Calculated properties

## ScCo2Si2 (I4/mmm)
PBE results
total spin moment: 0.00 μB/formula unit

## NpWO6 (P4)
r²SCAN+U results
total spin moment: 0.00 μB/formula unit

## Ta2CrMn2Fe (C2/m)
LDA results
remark: another spin order may be lower
total spin moment: 2.47 μB/formula unit

## NbMnNi2 (Fm-3m)
r2SCAN results
total spin moment: 5.3 μB/formula unit

## Au3In20MoSe32 (Cm)
r²SCAN+rVV10 results
total spin moment: 0.00 μB/formula unit

## L12 FePd3 (Pm-3m)
HSE06 results
total spin moment: 4.65 μB/formula unit

## SiCO4 (I-4)
rev-vdW-DF2 results
total spin moment: 0.00 μB/formula unit

## Mg2Ti3Ta4N9 (R-3m)
r2SCAN results
total spin moment: 0.48 μB/formula unit

## Ti4Ir2Co (R-3m)
TM results
remark: another spin order may be lower
total spin moment: 0.89 μB/formula unit

## Mn3CrS3Cl3 (C2/m)
PBE results
total spin moment: 0.00 μB/formula unit

## NbMnAl (P63/mmc)
HSE06 results
remark: another spin order may be lower
total spin moment: 2.69 μB/formula unit

## KCuAsO4 (Cc)
r2SCAN results
total spin moment: 1.00 μB/formula unit

## Hf2TaN3 (I4/mmm)
r2SCAN results
total spin moment: 0.00 μB/formula unit

## Mg2VO3 (Cm)
r2SCAN results
remark: the magnetic order is undecided
total spin moment: 1.00 μB/formula unit

## ZnCo2O4 (zinc cobaltite) (Fd-3m)
r²SCAN+U results
total spin moment: 0.00 μB/formula unit

## In4SbAs3 (I-42m)
r2SCAN results
total spin moment: 0.00 μB/formula unit

## delafossite YCuO2 (R-3m)
PBEsol results
total spin moment: 0.00 μB/formula unit

## Fe3GaC2 (P63/mmc)
GAM results
remark: another spin order may be lower
total spin moment: 3.27 μB/formula unit

## Ga4AlAs5 (Cmc21)
r²SCAN+rVV10 results
total spin moment: 0.00 μB/formula unit

## TlLaSe2 (R-3m)
r²SCAN+rVV10 results
total spin moment: 0.00 μB/formula unit

## chalcopyrite copper gallium selenide
r²SCAN+rVV10 results
total spin moment: 0.00 μB/formula unit

## Sr2SbI (R-3m)
r²SCAN+rVV10 results
total spin moment: 0.00 μB/formula unit

## Ga2Te2Se (Cc)
r²SCAN+rVV10 results
total spin moment: 0.00 μB/formula unit

## MnFeNi6 (P4/mmm)
r2SCAN results
total spin moment: 10.89 μB/formula unit